{"formula": "a-Zn–In–Sn–O (28.2 at.% Zn, 7.9 at.% In, 7.9 at.% Sn and 55.9 at.% O)", "xc": "r2SCAN+rVV10", "remark": "a learned potential made the glass", "ρ [g/cc]": 6.16}